DFT results

La2RuAlO6 (Fm-3m) by PBEsol => unit-cell volume (Z = 4) 454.2 Å³, volume per atom 11.35 Å³
Fr2NpBr6 (Fm-3m) by r²SCAN+rVV10 => conventional cell volume 1356 Å³, number of formula units Z 4, volume per atom 37.68 Å³
LiIn2NpCl6 (C2/m) by r²SCAN+U => unit-cell volume (Z = 2) 565.0 Å³
MgPd2Sn (P63/mmc) by r2SCAN => unit cell volume (8 atoms) 145.5 Å³